First-principles data

## TlTaS$_3$ (space group Pnma)
r2SCAN results
unit cell volume (20 atoms): 475.2 Å³
volume per atom: 23.76 Å³

## α-Bi$_2$Te$_3$
r2SCAN results
volume of the unit cell (hexagonal axes): 548.2 Å³
number of atoms in the cell: 15
volume per atom: 36.55 Å³

## Rb2KAs (space group Cmcm)
MACE-MPA-0 (machine-learned potential) results
cell volume V: 662.7 Å³
number of formula units Z: 4

## 3C-Ag
GFN1-xTB (tight binding) results
cell volume V: 75.65 Å³
number of atoms in the cell: 4

## PbBi$_2$S$_4$ (space group R-3m)
r2SCAN+rVV10 results
cell volume (hexagonal axes): 549.5 Å³
number of formula units Z: 3

## ScTi$_3$Co$_8$ (space group R3m)
SevenNet-l3i5 (machine-learned potential) results
unit cell volume (hexagonal axes): 454.0 Å³
number of formula units Z: 3

## CrOF (space group Pca2$_1$)
r2SCAN+rVV10 results
unit cell volume (12 atoms): 122.6 Å³
volume per atom: 10.22 Å³

## Zn$_2$SbBr (space group P3m1)
LDA results
volume of the conventional unit cell (4 atoms): 108.5 Å³

## Na2GeMoO6 (space group P-31c)
r2SCAN results
cell volume V: 238.0 Å³
number of atoms in the cell: 20
volume per atom: 11.90 Å³

## Hf$_2$CoNi$_3$Si$_4$ (space group Cm)
PET-OMAD-S (machine-learned potential) results
conventional cell volume: 263.8 Å³
number of atoms in the cell: 20

## HfSn$_3$ (space group P4$_2$/mnm)
PBEsol results
unit cell volume (Z = 4): 429.8 Å³

## ordered In$_{0.75}$Al$_{0.25}$Sb (space group P-43m)
r2SCAN+rVV10 results
unit cell volume (8 atoms): 265.5 Å³
volume per atom: 33.19 Å³

## Ba$_4$Ag$_3$Ge$_{20}$ (space group Pm-3n)
MS2 results
cell volume (54 atoms): 1253 Å³
volume per atom: 23.21 Å³

## LaCu (space group P6$_3$/mmc)
LDA results
unit-cell volume: 180.7 Å³
number of formula units Z: 4

## In4BNP4 (space group R3m)
MACE-MPA-0 (machine-learned potential) results
unit cell volume (hexagonal axes): 636.5 Å³
number of formula units Z: 3

## Ni2CoIn2 (space group P3m1)
PBEsol results
volume of the unit cell: 76.66 Å³
number of atoms in the cell: 5
volume per atom: 15.33 Å³